When SrCaVO<sub>3</sub> in P2/m (1 + 1 superlattice) is calculated with HSE06 (remark: not the ground state), the computed energy band gap is 1.79 eV.
We ran GGA-PBEsol on Ba<sub>2</sub>BiH<sub>2</sub> in I4/mmm and found that its cell volume per atom is 26.8 Å³ per atom.